Within DFT (r2SCAN), GaAl2NP2 (Imm2, orthorhombic) (at a pressure of 4.5 GPa) is found to have a theoretical minimum vertical band gap of 0.892 eV.
Within SG4, scheelite-type lutetium orthovanadate is found to have a theoretical minimum vertical band gap of 2.666 eV. When LuVO4 (I41/amd) is measured, the band gap is 3.8 eV (single crystal).
cubic Ca3PCl3 was studied in hybrid DFT (HSE06), where its theoretical minimum vertical band gap equals 2.777 eV.
Within r²SCANh, Cd3HgSe4 (Amm2, orthorhombic) is found to have a theoretical minimum vertical band gap of 1.022 eV.
barium oxide (Pm-3m, cubic) (constrained to the SrO lattice) was studied in hybrid DFT (HSE06), where its theoretical minimum vertical band gap equals 2.963 eV and its directionally averaged hole effective mass (harmonic mean) equals 0.792 m₀. In the lab, unstrained BaO (NaCl type, Fm-3m) shows a smallest direct gap of 3.98 eV (single crystal, 2 K, direct gap at X point).
Within HSEsol, GaBNP (Pmc2_1, orthorhombic) (uniaxial strain ε = -2.4% along [100]) is found to have a theoretical minimum vertical band gap of 1.378 eV.
Within optB86b-vdW, SnHfO4 (Pmn2_1, orthorhombic) is found to have a theoretical minimum vertical band gap of 2.402 eV.
Sc3Y2Ga2N7 (R3m, rhombohedral) (biaxially strained by +1.2% in the (0001) plane) was studied in hybrid DFT (HSE06), where its theoretical minimum vertical band gap equals 2.226 eV.
Within hybrid DFT (HSE06), LiK2BiBr6 (R-3, rhombohedral) (constrained to the LiK2BiCl6 lattice) is found to have a theoretical minimum vertical band gap of 4.394 eV.
InAl4Sb5 (I-4m2) (-1.6% biaxial strain in the (001) plane) was studied in optB86b-vdW, where its theoretical minimum vertical band gap equals 1.033 eV.
LaAuOSe (P4/nmm, tetragonal) was studied in DFT (r2SCAN), where its theoretical minimum vertical band gap equals 0.762 eV.
Within BLYP, MgGa2GeO6 (R3, rhombohedral) (constrained to the MgGa2SnO6 lattice) is found to have a theoretical minimum vertical band gap of 2.479 eV.